Simulation summary

- ferberite (ferrous tungstate), r2SCAN+U relaxed structure: G0W0 from HSE06 calculated electronic band gap 2.25 eV
- Mg2SnSiAs4 in I-4, Li on Mg's site, site 2c at 0 0.5 0.25: r²SCAN+rVV10 with HSE06 band edges (0/-1) charge transition level above the VBM 0.10 eV, (0/-1) charge transition level below the CBM 1.79 eV
- NbNiB in Cmcm: DFT-r2SCAN g(E$_F$) 0.41 per eV per atom
- CaPdO$_3$ in R$\bar{3}$: r²SCAN shifted to the HSE06 gap refractive index extrapolated to infinite wavelength 2.40, clamped-ion dielectric permittivity ε(∞) 5.78, real refractive index (589 nm) 2.57, birefringence Δn at long wavelengths 0.200, birefringence Δn at 589 nm 0.242, Abbe coefficient 10
- Mn$_3$Ni in Pmmn: DFT-r2SCAN EFG V$_{zz}$ (Ni) -0.68 ×10²¹ V/m², η of the EFG at Ni 0.79, Ni NQCC (absolute value) 2.65 MHz, highest Ni NQR frequency 1.46 MHz
- Rb$_2$SmHoTe$_4$ in P2/m: r²SCAN+rVV10 ΔE(VB1–VB2) 0.00 eV
- BP(110) deposited on LaRhO$_3$(100): r²SCAN+rVV10 with HSE06 band edges valence band lineup (BP measured from LaRhO$_3$) 1.44 eV, conduction band lineup (BP measured from LaRhO$_3$) 1.24 eV
- Ca2Pt2Ga3Sn in Cm: DFT-r2SCAN DOS at the Fermi level (SOC included) 0.33 per eV per atom
- MgNi(OH)$_2$Cl$_2$ in P3m1: DFT-HSE06 largest sphere-integrated Ni moment magnitude 1.70 μ_B, largest sphere-integrated Cl moment magnitude 0.11 μ_B
- La4PtTe2S in P2/m: r²SCAN+rVV10 Re ε$_r$ at 633 nm wavelength 1.8, imaginary dielectric function ε$_2$(633 nm) 4.5
- CaYZnIn in P4mm: DFT-r2SCAN mean-field estimate of the ordering temperature 70 K, Weiss constant θ 70 K, energy span of the magnon dispersion 254 meV
- Sr2NbMoO6 in Fm-3m: DFT-HSE06 largest sphere-integrated Mo moment magnitude 1.50 μ_B